| compound | method | interfacial energy per unit area (γ_int) [J/m2] |
|---|---|---|
| Y₃Si₅ in contact with H-terminated diamond(111) | r²SCAN | 0.42 |
| Dy in contact with AlGaAs₂(110) | r²SCAN | -3.36 |